Computed values

Sc₂Fe₃Au (R3̄m) / DFT (r2SCAN) / density: 7.94 g/cm³ / energy above competing phases: 111 meV/atom / cohesive energy: 4.50 eV/atom / states at Fermi level: 0.92 per eV per atom
V₃WRe₅Al (I4/mmm) / DFT (r2SCAN) / density: 15.18 g/cm³ / energy above competing phases: 8 meV/atom / states at Fermi level: 0.49 per eV per atom
Ba₄Pt₄In₂SnPbGe₈ (I4mm) / DFT (r2SCAN) / density: 8.634 g/cm³ / mean distance to the nearest neighbour: 2.777 Å / mean distance from Sn to its 5 nearest neighbours: 2.815 Å / mean distance from Pb to its 5 nearest neighbours: 2.888 Å
copper(I) azide (I4₁/amd) / r2SCAN+rVV10 / density: 3.85 g/cm³ / energy above competing phases: 598 meV/atom / cohesive energy: 4.07 eV/atom; vs experiment: CuN3 (tetragonal, I41/a): density 3.26 g/cm³ (298 K)
chromium monotelluride (P6₃/mmc) / DFT (r2SCAN) / density: 6.31 g/cm³ / energy above competing phases: 40 meV/atom / cohesive energy: 3.24 eV/atom / states at Fermi level: 0.42 per eV per atom
Ra8Hg4Sn3Bi (Pm-3m) / DFT-PBEsol / density: 8.54 g/cm³ / states at Fermi level: 0.39 per eV per atom
Y₃CoGa (C2/m) / DFT (r2SCAN) / density: 5.42 g/cm³
TiPt₂S₂Se₄ (Cm) / HSE06+D3 / density: 7.244 g/cm³ / mean distance to the nearest neighbour: 2.420 Å / lattice constant a: 18.13 Å / lattice constant b: 3.586 Å / lattice constant c: 5.769 Å / β of the conventional cell: 89.80 °
Zn₅Si₂O₈(O₂) (C222₁) / DFT (r2SCAN) / density: 4.30 g/cm³ / energy above competing phases: 109 meV/atom / cohesive energy: 4.60 eV/atom
Ga7N3As3Sb (Imm2) / DFT (r2SCAN) / density: 5.795 g/cm³ / mean distance to the nearest neighbour: 2.218 Å / lattice constant a: 3.678 Å / lattice constant b: 3.729 Å / lattice constant c: 36.63 Å / mean distance from the Ga site to its first shell of neighbours: 2.199 Å
ZrRuRh₂B (P4/mmm) / DFT (r2SCAN) / density: 9.815 g/cm³ / mean distance to the nearest neighbour: 2.219 Å / lattice constant a: 4.090 Å / lattice constant c: 4.136 Å / mean distance from the Zr site to its 12 nearest neighbours: 2.903 Å
Y₂₃Ir₂₀ (P1̄) / DFT (r2SCAN) / density: 10.74 g/cm³ / energy above competing phases: 18 meV/atom / cohesive energy: 6.37 eV/atom / states at Fermi level: 0.37 per eV per atom
AgGa4Al4 (I4/mmm) / revTPSS / density: 5.53 g/cm³ / states at Fermi level: 0.33 per eV per atom
amorphous Co–Fe–Zr–Si alloy (53 at.% Co, 27 at.% Fe, 14 at.% Zr and 6 at.% Si) / DFT (r2SCAN) (remark: a learned potential made the glass; some cells are partly ordered) / density: 7.90 g/cm³
a-Si-Al-O-N (cation ratio Si:Al = 84:16, N/(N+O) = 0.62) / r2SCAN+rVV10 (remark: a learned potential made the glass) / density: 2.876 g/cm³ / Young's modulus: 186.222 GPa / mean coordination of the cations: 4.021 / mean bond length: 1.731 Å / formation energy: -1.736 eV/atom
a-Ti₀.₇₄Ba₀.₂₆Ox / r2SCAN+rVV10 (remark: a learned potential made the glass) / density: 4.42 g/cm³